Computed values

DFT (LDA) gives SnCuO2 in P4/nmm a volume of the unit cell (Z = 2) of 122.3 Å³.

r²SCAN+rVV10 predicts that KTl2OsBr8 in P2/m has a volume of the unit cell (Z = 1) of 392.8 Å³ and a volume per atom of 32.73 Å³.

vdW-DF2 predicts that BaSr3S4 in Cmmm has a volume of the unit cell (16 atoms) of 487.7 Å³.

PET-MAD-S 1.6 (machine-learned potential) gives Zn2SeTe in P-4m2 a volume of the unit cell of 102.2 Å³ and a number of atoms in the cell of 4.

DFT-PBEsol predicts that AuCu2 in Fd-3m has a volume of the unit cell (24 atoms) of 317.4 Å³.

DFT-PBEsol gives Fe3Ni3SbAs2 in P-62m (remark: not the ground state) a volume of the unit cell (9 atoms) of 117.3 Å³ and a volume per atom of 13.03 Å³.

DFT-r2SCAN gives BaEu2(BO3)2 in C2 a volume of the unit cell (Z = 2) of 343.2 Å³.

r²SCAN+rVV10 predicts that Ag2HgGeTe2S2 in C2 has a volume of the unit cell (16 atoms) of 423.0 Å³.

DFT-PBE gives neodymium tetraboride (NdB4) in P4/mbm a volume of the unit cell of 215.6 Å³ and a number of formula units Z of 4.

MACE-MPA-0+D3(BJ) (machine-learned potential) gives BaSnHf2O6 in Amm2 a volume of the unit cell (Z = 2) of 291.2 Å³ and a volume per atom of 14.56 Å³.

r²SCAN+U gives BaNi3(CO3)4 in R32 a volume of the unit cell (hexagonal axes, 60 atoms) of 642.0 Å³ and a volume per atom of 10.70 Å³.

DFT-PBE predicts that Na2YTe2F in Cmmm has a volume of the unit cell (Z = 2) of 348.1 Å³ and a volume per atom of 29.01 Å³.

rVV10 predicts that In2Al4Se5S in Cm has a volume of the unit cell (Z = 2) of 642.3 Å³.

r²SCAN+rVV10 predicts that TiNiSi in P-62m has a volume of the unit cell (Z = 3) of 115.7 Å³ and a volume per atom of 12.86 Å³.

DFT-PBEsol predicts that SrSn2Se3 in Immm has a volume of the unit cell (Z = 2) of 333.3 Å³ and a volume per atom of 27.78 Å³.

MACE-MPA-0 (machine-learned potential) gives Ti2NbRu3 in P4/mmm a volume of the unit cell (6 atoms) of 90.23 Å³.